{"compound": "(010) orthorhombic BaSrMgAsP surface", "space_group": "Cmc2₁", "system": "Ba-terminated, with P beneath, from the bulk band edges", "method": "r2SCAN+rVV10", "E_vac − E_VBM [eV]": 2.74}